| Crystal | Space group | Method | Remark | Formation energy [eV atom⁻¹] | experimental value |
|---|---|---|---|---|---|
| AlGe2LaRu2 | #99 | PET-OMat-S (machine-learned potential) | - | -0.5 | - |
| AuCaSr3 | #8 | r2SCAN | - | -0.4 | - |
| Se2Ta5 | #139 | vdW-DF-cx | - | -0.4 | - |
| BiLaSn | #129 | r2SCAN | - | -0.7 | - |
| Y3Pt | Pnma | PBEsol | - | -0.7 | - |
| BaTiSe3 | Cc | r²SCAN+rVV10 | - | -1.8 | - |
| monocalcium aluminate | #11 | r²SCAN+rVV10 | - | -3.4 | CaAl2O4 (P21/c): formation enthalpy -2327 kJ/mol, or -3.445 eV/atom (298 K) |
| MnRh2Sc | #123 | r2SCAN | - | -0.8 | - |
| AgAlAsAuS4 | #1 | PBEsol+D3 | doubtful: it includes the strain energy of another functional's geometry | -0.4 | - |
| In3UBr7 | P1 | r²SCAN+U | - | -1.1 | - |
| CsMo2O8Rh | #164 | r2SCAN | - | -1.9 | - |
| OsSbTe | #14 | r2SCAN | - | -0.1 | - |
| defect chalcopyrite Al2HgTe4 | - | r²SCAN+rVV10 | - | -0.5 | - |
| Ni2In-type FeGeNi | - | r2SCAN | - | -0.1 | - |
| BiCs4Na2P | #187 | r²SCAN+rVV10 | - | -0.4 | - |
| superhydrous phase B (H4Mg10O18Si3) | #58 | r2SCAN | - | -2.7 | formation enthalpy -9328 kJ/mol, or -2.762 eV/atom (superhydrous B, 298 K, drop-solution calorimetry) |
| Pd2ScZn2 | #12 | r²SCAN+SOC | - | -0.7 | - |
| vacancy-ordered double perovskite rubidium hexabromostannate | - | optB86b-vdW | - | -1.3 | - |
| S2Sc3Se2 | #166 | r2SCAN | - | -2.0 | - |
| HfIrGe2 | P4/nmm | r2SCAN | - | -0.5 | - |
| AgCaTi5 | #11 | r2SCAN | - | 0.0 | - |
| MgTi4O8 | F-43m | r²SCAN+U | - | -3.2 | - |
| AgMg4Rh2 | #166 | r2SCAN | - | -0.3 | - |
| Ag2Nb3 | #139 | r²SCAN+D3(BJ) | - | 0.1 | - |